Simulation summary

r²SCAN, at 300 K with vibrations predicts that Fe5Co3 (Im-3m) has an equilibrium volume at 300 K (r2SCAN + phonons) of 11.52 Å³ per atom.